Hf4Al2CN [P-3m1] by r2SCAN meta-GGA -> cell volume 128.5 Å³, number of formula units Z 1, volume per atom 16.06 Å³
MnPt2Ni5 [Cmmm] by MACE-MPA-0 (machine-learned potential) -> cell volume (Z = 2) 200.9 Å³
Ir4As4Te3Se [R3] by MACE-MPA-0 (machine-learned potential) -> cell volume (hexagonal axes) 714.8 Å³, number of formula units Z 3
Ga2GeO5 [P-1] by HSE06 hybrid DFT -> cell volume 338.9 Å³, number of formula units Z 4
Y2ZrGeSe6 [P-1] by r2SCAN+rVV10 -> cell volume 975.6 Å³, number of formula units Z 4, volume per atom 24.39 Å³
LiBrF6 [C2/m] by r2SCAN+rVV10 -> cell volume (Z = 2) 195.4 Å³, volume per atom 12.21 Å³
ZrBiSb [Pnma] by r2SCAN meta-GGA -> cell volume (12 atoms) 305.5 Å³
WB2 [R-3m] by r2SCAN meta-GGA -> cell volume (hexagonal axes) 85.85 Å³, number of formula units Z 3
CuNi4Se5 [Pmmn] by r2SCAN+rVV10 -> cell volume (Z = 4) 662.8 Å³
CuAuSn [R-3m] by PET-MAD-S 1.6 (machine-learned potential) -> cell volume (hexagonal axes, Z = 6) 344.1 Å³
NbSiC2 [R3m] by MACE-MPA-0 (machine-learned potential) -> cell volume (hexagonal axes, 12 atoms) 152.9 Å³
ZrMoC2 [R-3m] by PET-OMat-S (machine-learned potential) -> cell volume (hexagonal axes, 12 atoms) 138.3 Å³
Ca4Ag3AuP4 [Imm2] by SevenNet-l3i5 (machine-learned potential) -> cell volume 510.1 Å³, number of atoms in the cell 24
Li6HfZr2N6 [P-31m] by r2SCAN meta-GGA -> cell volume 150.4 Å³, number of atoms in the cell 15
ScTiFe2 [P4/mmm] by r2SCAN meta-GGA (remark: doubtful) -> cell volume 61.18 Å³, number of atoms in the cell 4
Ni4Zn3Ge [I4/mmm] by GGA-PBEsol -> cell volume (Z = 2) 185.9 Å³